First-principles data

1. RbNiPO₄ (Pna2₁): PBE+U (remark: other calculations of this phase find no net moment) magnetic moment 2.00 μB/formula unit
2. Ca₂MnTaO₆ (P2₁/m): r2SCAN magnetic moment per formula unit 0.00 μB
3. BaGa2GeSe6 (P1): r2SCAN+rVV10 magnetic moment per formula unit 0.00 μB
4. LiBeSb (P6₃mc): r2SCAN total magnetic moment 0.00 μB per formula unit
5. GdCu₃Ga₇ (R3̄c): PBE+U (remark: another spin order may be lower) magnetic moment per formula unit 7.10 μB
6. KFeCl₂F (P4/mmm): r2SCAN+U magnetic moment 0.00 μB/formula unit
7. Na₄CaBi₂ (I4̄2d): HSE06+D3 total spin moment per formula unit 0.00 μB
8. Mn₃Ga₂Al₂ (I4/mmm): r2SCAN magnetic moment 3.42 μB/formula unit
9. TiV₄CuBi₂ (I4/mcm): PBE total magnetic moment 0.00 μB per formula unit
10. La₂FeAlO₆ (P4/mmm): HSE06 (remark: doubtful; another spin order may be lower) total magnetic moment per formula unit 1.88 μB
11. Nb₇Pt (P4/mmm): r2SCAN magnetic moment 0.00 μB/formula unit
12. GdOCl (P4/nmm): r2SCAN (remark: other calculations of this phase find no net moment) total magnetic moment per formula unit 7.00 μB
13. MgMn6Sn3Ge3 (P-6m2): PBEsol (remark: another spin order may be lower) total magnetic moment per formula unit 12.64 μB
14. CsRb₂CeCl₆ (R3): MGGAC (remark: another spin order may be lower) total spin moment 1.0 μB/formula unit
15. Mo₂RuB₂ (Immm): r2SCAN total magnetic moment per formula unit 0.00 μB
16. La₃B₁₂O₂ (I4/mmm): PBE total magnetic moment 0.00 μB per formula unit
17. LuS (lutetium monosulfide) (P6̄m2): r2SCAN magnetic moment 0.83 μB/formula unit
18. YbBiBr₆ (R3): r2SCAN+rVV10 magnetic moment 0.00 μB/formula unit
19. HfBr₃ (hafnium tribromide) (P6₃/mcm): rev-vdW-DF2 total spin moment per formula unit 0.00 μB
20. YBiHf2O8 (P-1): PBEsol magnetic moment 0.00 μB/formula unit
21. Hf₃Si (Pm3̄m): PBE net moment per formula unit 0.00 μB
22. Sc₂CrFeO₆ (R3): rev-vdW-DF2+U (remark: another spin order may be lower) net moment 2.0 μB/formula unit
23. MgGa₂Te₄ (I4̄): HSEsol net moment per formula unit 0.00 μB
24. YRu₃P₄ (P1̄): r2SCAN+rVV10 magnetic moment 0.00 μB/formula unit
25. LaCu₃PO (P4/nmm): r2SCAN+rVV10 total magnetic moment per formula unit 0.00 μB
26. Th₂CoAu₃ (P6̄m2): PBEsol (remark: another spin order may be lower) magnetic moment 0.95 μB per formula unit
27. SrSc4Pt5 (P4/mmm): r2SCAN+rVV10 magnetic moment 0.00 μB per formula unit
28. RhCo (Pm3̄m): PBEsol net moment per formula unit 3.15 μB
29. EuSn₃ (P4/mmm): PBEsol net moment 0.00 μB/formula unit
30. BaFeGaO₄ (P6₃): r2SCAN+U net magnetic moment 0.00 μB per formula unit
31. Li3CoPt4 (I4/mmm): r2SCAN magnetic moment per formula unit 0.00 μB
32. PtSnS (P2₁3): PBE magnetic moment 0.00 μB per formula unit